First-principles data

CsSrBr3 (cesium strontium bromide) (#62); GGA-PBEsol; unit cell volume (Z = 4) 750.2 Å³
double perovskite LiLa2TaO6; r²SCAN; unit cell volume 258.6 Å³; number of atoms in the cell 20; volume per atom 12.93 Å³
AsTeSe (#12); r2SCAN+rVV10; unit cell volume (Z = 4) 338.9 Å³
Sr2OTe (#129); HSEsol; unit cell volume (Z = 2) 210.1 Å³; volume per atom 26.26 Å³
LiAuTe (P63mc); HSE; unit cell volume (Z = 2) 133.0 Å³
Al (aluminium); SCAN; unit cell volume (4 atoms) 64.26 Å³; volume per atom 16.06 Å³
MnCrO4 (C2/m); r2SCAN+U; unit cell volume (Z = 8) 622.6 Å³
Y4RuTe3 (#65); r2SCAN+rVV10; unit cell volume 451.4 Å³; number of formula units Z 2